Q: What does r2SCAN give for RuIr2Sn7 (space group Fmm2)?
A: The DOS at EF with SOC is 0.26 per eV per atom.

Q: What does r2SCAN and r2SCAN+rVV10 give for Ba2Bi2O2Te3 (space group C2/m, No. 12)?
A: The low-frequency dielectric constant is 36.8.

Q: What does HSE06 give for ScSe2S (space group Cmcm, No. 63)?
A: The computed electronic band gap is 0.00 eV.

Task: estimate the r2SCAN result for TmAu3Al7 (space group R-3c, No. 167).
Answer: phonon energy ħω below which 50% of the resistivity ρ(77 K) arises 11 meV

Q: What does LDA give for TiTaSi (space group I4/mmm, No. 139) (remark: doubtful: it includes the strain energy of another functional's geometry)?
A: The formation enthalpy is -0.57 eV per atom.

Q: What does r2SCAN + spin-orbit coupling give for p-type transport in 4H-Ge (remark: The undoped crystal's own electrons and holes change the coefficient by 10 μV/K or more up to 10¹⁸ per cm³ at 300 K, up to 10¹⁹ at 600 K and up to 10²⁰ at 900 K, and the second set's often at heavier doping and lower temperature too. Those values, of which some even have their sign reversed, hang on the gap, and on giving electrons and holes the same relaxation time. r2SCAN usually makes a gap too narrow)?
A: The thermoelectric power at 300 K and a carrier density of 1e+18 cm⁻³ is 300 μV/K, the thermoelectric power at 300 K and a carrier density of 1e+19 cm⁻³ is 176 μV/K and the thermoelectric power at 300 K and a carrier density of 1e+20 cm⁻³ is 68 μV/K.

Q: What does r2SCAN give for Sr2Rh (space group Fm-3m, No. 225)?
A: The Sr 4d projected DOS at the Fermi level (states/eV per Sr atom) is 0.95 and the Rh 4d projected DOS at the Fermi level (states/eV per Rh atom) is 0.51.

Task: estimate the r2SCAN+rVV10 result for C14H32Gd2O28 (space group P-1, No. 2).
Answer: shear modulus 17.7 GPa, E-modulus 45.3 GPa, transverse contraction ratio 0.28, mass density 2.46 g/cm^3, bulk modulus under hydrostatic loading 32.7 GPa and universal elastic anisotropy index 0.66

Q: What does r2SCAN+rVV10 give for Cs2TlAs4P3 (space group Cc, No. 9)?
A: The formation enthalpy is -0.31 eV per atom.

Task: estimate the r2SCAN result for Mg2In (space group Pmmn, No. 59).
Answer: mean Bader atomic volume of magnesium 9.1 Å3 and mean Bader atomic volume of indium 49.8 Å3

Task: estimate the r2SCAN result for Ba2PdZn6Al (space group R-3m).
Answer: Ba 5p PDOS per atom integrated over occupied states 6.0, band center ε_5p − EF of occupied Ba states -14.04 eV, Pd 4d PDOS per atom integrated over occupied states 9.6, band center ε_4d − EF of occupied Pd states -3.46 eV, Zn 3d PDOS per atom integrated over occupied states 10 and band center ε_3d − EF of occupied Zn states -7.47 eV

Task: estimate the r2SCAN with HSE06 band edges result for chlorine substituting for oxygen in BaSr2O3 (space group P-3m1, No. 164) (1b position, fractional coordinates 0, 0, 0.5) (remark: further charges may be stable).
Answer: (+1/0) donor level above the valence band 4.14 eV and (+1/0) donor level below the conduction band 0.01 eV

Q: What does r2SCAN+rVV10 give for K2Pd2USe4 (space group C2/m, No. 12) (at T = 300 K)?
A: The median group velocity of heat-carrying phonons along the direction of highest thermal conductivity is 1.3 km/s and the median τ of heat-carrying phonons along the κ_max direction is 9.1 ps.

Q: What does r2SCAN give for Pd4PtSb2 (space group P4/mmm, No. 123)?
A: The Re(ε) at 633 nm is -5.7 and the Im(ε) at 633 nm is 24.

Q: What does r2SCAN give for PdGeRuO6 (space group P42nm)?
A: The Pd 4d PDOS per atom integrated over occupied states is 7.9, the Pd 4d-band center vs. VBM (occupied states) is -4.40 eV, the Ge 4s PDOS per atom integrated over occupied states is 0.6, the Ge 4s-band center vs. VBM (occupied states) is -8.81 eV, the Ge 4p PDOS per atom integrated over occupied states is 0.9 and the Ge 4p-band center vs. VBM (occupied states) is -6.14 eV.

Task: estimate the r2SCAN result for the (1 0 0) facet of MgGa2Al2 (space group I4/mmm, No. 139) (t_film = 4.1 Å) (remark: doubtful).
Answer: vacuum work function 4.18 eV

Q: What does r2SCAN give for Ca2Pt4SnSi3 (space group P-4m2)?
A: The Ca 3d projected DOS at the Fermi level (states/eV per Ca atom) is 0.30, the Pt 5d projected DOS at the Fermi level (states/eV per Pt atom) is 0.29, the Sn 5s projected DOS at the Fermi level (states/eV per Sn atom) is 0.036, the Sn 5p projected DOS at the Fermi level (states/eV per Sn atom) is 0.28 and the Si 3p projected DOS at the Fermi level (states/eV per Si atom) is 0.38.

Q: What does r2SCAN give for zircon-type ZrSiO4?
A: The low-frequency dielectric constant is 12.4.
In experiments on ZrSiO4 (I41/amd), the static permittivity is 12 (zircon, 293 K).

Q: What does r2SCAN give for Ru2MoSi (space group P4/mmm, No. 123)?
A: The reflectance (λ = 450 nm) is 55 %, the reflectance (λ = 550 nm) is 61 %, the reflectance (λ = 633 nm) is 58 % and the reflectance (λ = 650 nm) is 57 %.

Task: estimate the r2SCAN result for AuSbAs2 (space group C2/m, No. 12).
Answer: plasma frequency 6.91 eV, r.m.s. Fermi speed 12.2 ×10⁵ m/s, bulk resistivity × electron mean free path 13.0 ×10⁻¹⁶ Ω m², lowest free-carrier plasma energy 5.92 eV, maximum Drude plasma frequency 8.38 eV and resistivity–mean free path product along the best axis 9.08 ×10⁻¹⁶ Ω m²

Task: estimate the r2SCAN result for Ca3NiGa3Si2 (space group P-62m, No. 189).
Answer: Si 3p PDOS per atom integrated over occupied states 3.5 and band center ε_3p − EF of occupied Si states -2.03 eV

Q: What does r2SCAN give for ScPtZn11 (space group C2/m, No. 12)?
A: The imaginary dielectric function ε2 (interband only) at 3 eV is 21 and the imaginary dielectric function ε2 (interband only) at 5 eV is 5.3.

Task: estimate the r2SCAN+U result for BaCuInF7 (space group C2/c, No. 15) (remark: the magnetic order is undecided).
Answer: maximum on-site magnetic moment 0.79 Bohr magnetons, Js 0.08 T and energy advantage of parallel spin alignment over the best alternative arrangement 0.0 meV per magnetic atom

Q: What does r2SCAN give for NbMnB4 (space group Pbam, No. 55)?
A: The max. atomic-sphere spin moment ms is 1.82 Bohr magnetons and the stabilization energy of the best altermagnetic state over the best competing magnetic state is -13 meV per magnetic atom.

Task: estimate the HSE06 result for TlTeF5 (space group Pnma, No. 62).
Answer: computed electronic band gap 5.78 eV

Q: What does r2SCAN shifted to the HSE06 gap give for Bi2(SO4)3 (space group P2_1/c, No. 14)?
A: The long-wavelength index of refraction is 1.76, the optical dielectric constant is 3.11, the n(589 nm) is 1.79, the long-wavelength Δn is 0.016, the birefringence at 589 nm is 0.017 and the reciprocal dispersive power is 38.

Task: estimate the r2SCAN result for Hf3Ta4N7 (space group C2/m).
Answer: average DOS within approximately ±0.4 eV of the Fermi level 0.239 states/eV per atom, GH 135.7 GPa, Young's modulus (Voigt–Reuss–Hill average) 351.6 GPa, isotropic Poisson ratio (VRH) 0.295, longitudinal sound velocity vl (polycrystalline) 5.687 km/s and aggregate shear-wave velocity VS 3.065 km/s

Task: estimate the r2SCAN with HSE06 band edges result for an antimony self-interstitial in bytízite (Cu3SbSe3) (under the most favorable growth conditions for the defect) (remark: further charges may be stable).
Answer: formation energy for EF in the middle of the band gap 2.11 eV

Task: estimate the r2SCAN with HSE06 band edges result for N on O's site in BiB3O6 (space group Pca21) (site 4a at 0.02 0.87 0.73, in the growth that favours it most).
Answer: E_form at the VBM (q = +1) 1.75 eV, E_form at the VBM (q = 0) 2.53 eV and E_form at the VBM (q = -1) 4.54 eV

Q: What does r2SCAN give for the (0 1 0) facet of NbMo4 (space group C2/m, No. 12)?
A: The vacuum work function is 4.48 eV.

Q: What does r2SCAN give for La3MoN5 (space group I4/mcm, No. 140)?
A: The zz component of the Mo electric-field-gradient tensor in its principal axis system is -1.40 ×10²¹ V/m², the electric field gradient asymmetry η at the molybdenum nucleus is 0.00, the Mo quadrupolar coupling magnitude is 0.747 MHz and the maximum molybdenum nuclear quadrupole resonance (NQR) frequency is 0.224 MHz.

Q: What does r2SCAN give for RaCu2GeSe2S2 (space group P3_121, No. 152)?
A: The computed electronic band gap is 1.08 eV.